Calculated properties

## orthorhombic Zr4RuCu [Cmmm]
AM05 results
unit cell volume (12 atoms): 223.1 Å³

## rhombohedral YAlO3 [R-3c]
RPBE results
unit cell volume (hexagonal axes): 318.4 Å³
number of atoms in the cell: 30

## orthorhombic CdZnSnO4 [Imma]
r2SCAN+rVV10 results
unit cell volume: 353.7 Å³
number of formula units Z: 4
volume per atom: 12.63 Å³

## orthorhombic Fe2PtPd3Ni2 [Pmm2]
EAM (force field) results
unit cell volume: 104.6 Å³
number of atoms in the cell: 8
volume per atom: 13.08 Å³

## tetragonal V3Cu2 [I4/mmm]
r2SCAN results
unit cell volume (Z = 2): 125.4 Å³

## cubic IrAu7 [Fm-3m]
LDA results
unit cell volume (Z = 4): 526.9 Å³

## SnVMoS6 [P3m1]
rev-vdW-DF2 results
unit cell volume: 172.9 Å³
number of formula units Z: 1
volume per atom: 19.21 Å³

## orthorhombic Zr2CrPt [Cmmm]
HSE06 results
remark: doubtful
unit cell volume (Z = 2): 149.4 Å³